Calculated properties

Within DFT-r2SCAN, Mg<sub>6</sub>Rh<sub>2</sub>Pt (P4<sub>2</sub>/mnm) is found to have an energy above hull of 62 meV/atom, a cohesive energy of 3.45 eV/atom, a states at Fermi level of 0.44 per eV per atom, an unenhanced Sommerfeld coefficient of 9.45 mJ/(mol K²), a density of 5.95 g/cm³ and a formation energy with spin-orbit coupling of -0.458 eV/atom. Within DFT-r2SCAN, Ga<sub>3</sub>BP<sub>4</sub> (Cm) is found to have a mean linear thermal expansion coefficient at 300 K of 4.748 10⁻⁶/K, a mean Grüneisen parameter at 300 K of 0.737, a heat capacity at constant pressure at 300 K of 164.96 J/(mol K) and an entropy at 298.15 K of 176.80 J/(mol K). Y6Al2N (Fm-3m) was studied in DFT-r2SCAN, where its lowest optical phonon at the zone centre (negative if imaginary) equals 47.60 cm⁻¹, its mean linear thermal expansion coefficient at 300 K equals 10.87 10⁻⁶/K, its mean Grüneisen parameter at 300 K equals 1.310, its heat capacity at constant pressure at 300 K equals 217.62 J/(mol K) and its entropy at 298.15 K equals 313.47 J/(mol K). Within r²SCAN+rVV10, SrCaRhSi (R3m) is found to have an energy above hull of 80 meV/atom, a cohesive energy of 4.29 eV/atom, a states at Fermi level of 0.83 per eV per atom, an unenhanced Sommerfeld coefficient of 7.80 mJ/(mol K²) and a density of 3.67 g/cm³. Within PBEsol+DMFT, VCr<sub>2</sub>InB<sub>4</sub> (Pmmm) is found to have an electronic heat capacity coefficient γ of 12.024 mJ/(mol K²). tetragonal TaCoPt2Al4 (P4/mmm, No. 123) was studied in PBEsol+DMFT, where its electronic heat capacity coefficient γ equals 20.008 mJ/(mol K²). Within PBEsol+DMFT, niobium(II) oxide (NbO) (Pm-3m) (+1.5% uniaxial strain parallel to [111]) is found to have an electronic heat capacity coefficient γ of 2.624 mJ/(mol K²). In the lab, unstrained NbO (ordered defect NaCl, Pm-3m) shows a Sommerfeld coefficient of 2.48 mJ/(mol K²). K<sub>2</sub>(HF)<sub>4</sub>(HF<sub>2</sub>)F (P2<sub>1</sub>/c) was studied in DFT-r2SCAN, where its vibrational entropy (50 K) equals 42 J/(mol K), its vibrational entropy (100 K) equals 122 J/(mol K), its vibrational entropy (200 K) equals 241 J/(mol K), its vibrational entropy (298 K) equals 323 J/(mol K), its vibrational entropy (600 K) equals 497 J/(mol K) and its vibrational entropy (1000 K) equals 645 J/(mol K). FeRhPtCu (F-43m) was studied in DFT-r2SCAN, where its energy above hull equals 8 meV/atom, its cohesive energy equals 5.15 eV/atom, its states at Fermi level equals 0.27 per eV per atom, its unenhanced Sommerfeld coefficient equals 2.56 mJ/(mol K²), its density equals 13.02 g/cm³ and its formation energy with spin-orbit coupling equals -0.224 eV/atom. a-In<sub>19</sub>Si<sub>17</sub>Se<sub>64</sub> was studied in r²SCAN+rVV10 (remark: a learned potential made the glass), where its vibrational entropy at 300 K equals 4.62 k_B per atom and its zero-point energy equals 31.9 meV/atom. Sc<sub>5</sub>Se<sub>6</sub> (C2/m) was studied in DFT-r2SCAN, where its energy above hull equals 0.0 meV/atom, its cohesive energy equals 5.15 eV/atom, its states at Fermi level equals 0.48 per eV per atom, its unenhanced Sommerfeld coefficient equals 12.5 mJ/(mol K²) and its density equals 4.84 g/cm³. CrSnO(BO<sub>3</sub>) (Pnma) was studied in r²SCAN+U, where its vibrational entropy (50 K) equals 7.0 J/(mol K), its vibrational entropy (100 K) equals 26.6 J/(mol K), its vibrational entropy (200 K) equals 72.1 J/(mol K), its vibrational entropy (298 K) equals 112.7 J/(mol K), its vibrational entropy (600 K) equals 207.9 J/(mol K) and its vibrational entropy (1000 K) equals 289.1 J/(mol K). Within PBEsol+DMFT, the (010) surface of Fe2Co2Al7 (C2/m) (3.7 Å film) is found to have an electronic heat capacity coefficient γ of 71.83 mJ/(mol K²). Within DFT-r2SCAN, Ti6PtAl2 (P-62m) is found to have an energy above hull of 67 meV/atom, a cohesive energy of 5.01 eV/atom, a states at Fermi level of 0.89 per eV per atom, an unenhanced Sommerfeld coefficient of 18.81 mJ/(mol K²), a density of 5.89 g/cm³ and a formation energy with spin-orbit coupling of -0.458 eV/atom. CaMgTe<sub>2</sub> (R-3m) was studied in first-order quasi-harmonic phonons in HSE06 (with r²SCAN's k-mesh correction), where its mean linear thermal expansion at 300 K by HSE06 equals 18.3 10⁻⁶/K, its mean Grüneisen parameter at 300 K by HSE06 equals 1.76, its thermal pressure coefficient at 300 K by HSE06 equals 2.40 MPa/K, its Reuss bulk modulus at 300 K by HSE06 equals 41.9 GPa, its heat capacity at constant pressure at 300 K by HSE06 equals 99.2 J/(mol K) and its volume at 300 K with vibrations by HSE06 equals 29.67 Å³ per atom. TiCoZn (P4mm) was studied in DFT-r2SCAN, where its energy above hull equals 64 meV/atom, its cohesive energy equals 3.88 eV/atom, its states at Fermi level equals 0.36 per eV per atom, its unenhanced Sommerfeld coefficient equals 2.52 mJ/(mol K²) and its density equals 7.06 g/cm³.